Simulation summary

Q: What does r2SCAN+U+rVV10 give for FeNbO2F4 [P21]?
A: The volume of the conventional unit cell (Z = 4) is 431.0 Å³.

Task: estimate the DFT-PBEsol result for Zr3Si3N8 [R3].
Answer: volume of the conventional unit cell (hexagonal axes) 489.7 Å³ and number of atoms in the cell 42

Task: estimate the r2SCAN+rVV10 result for CuCoSnS4 [Imma].
Answer: cell volume 493.0 Å³, number of formula units Z 4 and volume per atom 17.61 Å³

Q: What does DFT (r2SCAN) give for Fe5Ga2Si [P4/mmm]?
A: The cell volume V is 97.12 Å³, the number of atoms in the cell is 8 and the volume per atom is 12.14 Å³.

Q: What does PET-OMAD-S (machine-learned potential) give for FeNiSi2 [P2_1]?
A: The cell volume is 86.28 Å³ and the number of formula units Z is 2.

Task: estimate the hybrid DFT (HSE06) result for LiInS [Cmcm].
Answer: unit cell volume (12 atoms) 270.4 Å³

Task: estimate the r2SCAN+U result for Ca4Ni3CoSi8O24 [P2].
Answer: unit-cell volume 439.2 Å³, number of atoms in the cell 40 and volume per atom 10.98 Å³

Task: estimate the DFT (r2SCAN) result for LaCu4AuP2 [P4/mmm].
Answer: unit cell volume 136.7 Å³ and number of atoms in the cell 8

Task: estimate the hybrid DFT (HSE06) result for Ru3Pt3Ag4Cu4 [P-1].
Answer: cell volume V 205.0 Å³, number of formula units Z 1 and volume per atom 14.64 Å³

Q: What does DFT (r2SCAN) give for Zr3Nb2N6 [C2/m]?
A: The unit cell volume is 265.5 Å³, the number of atoms in the cell is 22 and the volume per atom is 12.07 Å³.

Task: estimate the DFT (r2SCAN) result for ScZr2N3 [C2/m].
Answer: cell volume V (24 atoms) 283.7 Å³

Task: estimate the optB88-vdW result for ScSI [Pmmn].
Answer: conventional cell volume 177.3 Å³ and number of formula units Z 2

Task: estimate the MACE-MPA-0 (machine-learned potential) result for SrAl2O4 [C2].
Answer: conventional cell volume (Z = 4) 401.7 Å³

Task: estimate the DFT (r2SCAN) result for zinc-blende GaN [F-43m].
Answer: cell volume (Z = 4) 90.96 Å³

Q: What does DFT-PBEsol give for hexagonal Na3P [P63/mmc]?
A: The cell volume (8 atoms) is 183.7 Å³ and the volume per atom is 22.97 Å³.

Q: What does PET-OMat-S (machine-learned potential) give for Ga6NSb5 [P3m1]?
A: The cell volume is 324.8 Å³ and the number of formula units Z is 1.

Task: estimate the PET-OMATPES (a learned potential that was trained on r2SCAN), at its own relaxed structure and not DFT's result for L12 NbRh3.
Answer: unit cell volume 58.44 Å³ and number of atoms in the cell 4

Task: estimate the MACE-MPA-0 (machine-learned potential) result for AuO2 [P42/mnm].
Answer: cell volume 73.63 Å³ and number of atoms in the cell 6

Q: What does DFT (r2SCAN) give for V3Ga [Fm-3m]?
A: The cell volume is 223.2 Å³ and the number of formula units Z is 4.

Q: What does r2SCAN+rVV10 give for CuSb2Xe4F20 [I-4]?
A: The volume of the unit cell is 949.9 Å³ and the number of formula units Z is 2.

Q: What does MACE-MPA-0 (machine-learned potential) give for Zn8SnGe3O16 [Cm]?
A: The volume of the conventional unit cell is 634.4 Å³ and the number of formula units Z is 2.

Task: estimate the SG4 result for HfPtNiZn [Imm2].
Answer: unit cell volume (8 atoms) 118.4 Å³

Q: What does DFT (r2SCAN) give for Ti3ON [C2/m]?
A: The conventional cell volume (20 atoms) is 223.6 Å³.

Q: What does DFT-PBEsol give for Ca2Al2SiGeO8F2 [C2]?
A: The cell volume V (32 atoms) is 355.2 Å³.

Q: What does MACE-MPA-0+D3(BJ) (machine-learned potential) give for K3Rb5Pd4S4Se4 [P1]?
A: The cell volume V (20 atoms) is 528.7 Å³.

Task: estimate the DFT-PBEsol result for YAlO2S [P4mm].
Answer: unit-cell volume 72.01 Å³, number of atoms in the cell 5 and volume per atom 14.40 Å³

Task: estimate the DFT-PBEsol result for Cd4S3Se [Cm].
Answer: conventional cell volume (16 atoms) 408.4 Å³

Task: estimate the BEEF-vdW result for YSc3InN5 [Imm2].
Answer: unit cell volume (20 atoms) 251.2 Å³

Task: estimate the DFT-PBEsol result for Hf2ZrTiSi4 [Pmm2].
Answer: unit cell volume (8 atoms) 133.1 Å³

Q: What does PET-OMAD-S (machine-learned potential) give for Ca6Mg2N [Fm-3m]?
A: The conventional cell volume (Z = 4) is 1066 Å³.

Task: estimate the DFT (r2SCAN) result for LiScGe2O6 [P2_1/c].
Answer: unit-cell volume (40 atoms) 470.0 Å³ and volume per atom 11.75 Å³

Task: estimate the r2SCAN+rVV10 result for C6H5BrN2O [P2_1/c].
Answer: volume of the unit cell (Z = 4) 667.8 Å³